Calculated properties

| formula | space group | theory | result |
|---|---|---|---|
| cubic ScLaInSn | F-43m | PET-OMat-S (machine-learned potential) | cell volume V (Z = 4) 433.5 Å³ |
| cubic Sr2Ge | Fm-3m | DFT (r2SCAN) | cell volume V 447.0 Å³; number of atoms in the cell 12 |
| Ga3AsSb2 | P3m1 | PET-OMAD-S (machine-learned potential) | cell volume V (Z = 1) 159.4 Å³; volume per atom 26.56 Å³ |
| Ba7GaTa16O48 | Cm | B3LYP | cell volume V 2307 Å³; number of formula units Z 2 |
| orthorhombic HfPd5 | Cmmm | DFT (r2SCAN) | cell volume V (12 atoms) 186.7 Å³ |
| rhombohedral MgCN2 | R-3m | PET-MAD-S 1.6 (machine-learned potential) | cell volume V (hexagonal axes) 87.49 Å³; number of atoms in the cell 12 |
| MnIr8 | I4/mmm | DFT (r2SCAN) | cell volume V (Z = 2) 253.4 Å³ |
| orthorhombic Sc5Sb2Te | Pnma | r²SCAN+rVV10 | cell volume V (Z = 4) 730.9 Å³ |
| Zn4SeS3 | P-43m | rSCAN | cell volume V (8 atoms) 161.5 Å³; volume per atom 20.18 Å³ |
| monoclinic TiPd2PtSi3Ge | Pm | DFT-PBEsol | cell volume V (Z = 1) 120.6 Å³ |
| tetragonal CuAl3P2Se2 | P-4m2 | DFT (r2SCAN) | cell volume V (Z = 1) 168.5 Å³ |
| cubic KBi2 | Fd-3m | WC | cell volume V (24 atoms) 839.6 Å³; volume per atom 34.98 Å³ |
| cubic spinel ZnGa2O4 | - | AM05 | cell volume V (56 atoms) 583.6 Å³ |
| tetragonal LaPd2Si2 | I4/mmm | DFT (r2SCAN) | cell volume V 182.9 Å³; number of atoms in the cell 10 |
| tetragonal ScCo2B2 | I4/mmm | DFT (r2SCAN) | cell volume V (Z = 2) 101.0 Å³ |
| Ba2ZnO2Br2 | C2/m | MACE-MPA-0 (machine-learned potential) | cell volume V (Z = 2) 365.1 Å³ |
| SrNbO3 | R-3m | DFT (r2SCAN) | cell volume V (hexagonal axes, 15 atoms) 197.4 Å³; volume per atom 13.16 Å³ |
| AgF3 | R-3c | DFT-PBE | cell volume V (hexagonal axes) 405.1 Å³; number of atoms in the cell 24; volume per atom 16.88 Å³ |
| tetragonal BaIrAgIn2 | I4mm | DFT-PBEsol | cell volume V 244.2 Å³; number of atoms in the cell 10; volume per atom 24.42 Å³ |
| rhombohedral SbNiF6 | R-3 | DFT (r2SCAN) | cell volume V (hexagonal axes, 24 atoms) 330.9 Å³ |
| orthorhombic Ba2Sr2BiSbTe | P2_12_12_1 | r²SCAN+rVV10 | cell volume V 1082 Å³; number of atoms in the cell 28 |
| Ni2Ir3Pt3 | P4/mmm | DFT (r2SCAN) | cell volume V (Z = 1) 110.3 Å³ |
| tetragonal Sr4Sc2C | I4_1/amd | DFT-PBEsol | cell volume V (28 atoms) 965.3 Å³ |
| zincblende AlP | F-43m | DFT-PBEsol | cell volume V 163.6 Å³; number of atoms in the cell 8 |
| rhombohedral Ta3CoW2Mo3 | R3 | EAM (force field) | cell volume V (hexagonal axes) 433.9 Å³; number of formula units Z 3 |
| orthorhombic Ag2CdGeS2Se2 | Fmm2 | DFT (r2SCAN) | cell volume V 789.1 Å³; number of formula units Z 4; volume per atom 24.66 Å³ |
| A15 V3Ga | - | SevenNet-0 (machine-learned potential) | cell volume V (8 atoms) 109.8 Å³ |
| cubic MgZrPdAg | F-43m | DFT (r2SCAN) | cell volume V 289.7 Å³; number of formula units Z 4 |
| orthorhombic RbSc3O5 | Pnma | DFT (r2SCAN) | cell volume V 502.6 Å³; number of atoms in the cell 36 |
| tetragonal Mo3Au2 | I4/mmm | HISS+SOC | cell volume V (10 atoms) 162.0 Å³ |
| Sc2In3GaN6 | C2/m | DFT-PBEsol | cell volume V 278.9 Å³; number of formula units Z 2 |
| La4In3Ga | R-3m | DFT-PBEsol | cell volume V (hexagonal axes) 685.1 Å³; number of formula units Z 3 |